First-principles data

Formula & Space group & System & Functional & Remark & Result \\
\hline
Tl$_2$IF & Pnma & - & r²SCAN+rVV10 & - & shortest Tl–F distance 2.48 Å; shortest Tl–I distance 3.48 Å \\
PbGe2Te3 & Cm & +1% biaxial strain in the (001) plane & DFT-r2SCAN & doubtful & static k value 43.9 \\
KAlS$_2$ & I$\bar{4}$m2 & - & DFT-HSE06 & - & cell parameter a 3.665 Å; c 13.55 Å; crystal density 2.376 g/cc; mean NN distance 2.532 Å \\
CuRhPt2Al4 & P4mm & - & PET-OMat-S (machine-learned potential) & - & elastic stiffness coefficient c$_{44}$ 84.71 GPa; isotropic Poisson ratio (VRH) 0.402 \\